First-principles data

Q: What does r²SCAN give for ScPdCuZn [#216]?
A: The Sc-3d N(EF) per eV per Sc atom is 0.89, the Pd-4d N(EF) per eV per Pd atom is 0.16, the Cu-3d N(EF) per eV per Cu atom is 0.093 and the Zn-3d N(EF) per eV per Zn atom is 0.008.

Task: estimate the r²SCAN result for Mg2Pd3Cu [#123].
Answer: Pd-4d N(EF) per eV per Pd atom 0.16 and Cu-3d N(EF) per eV per Cu atom 0.11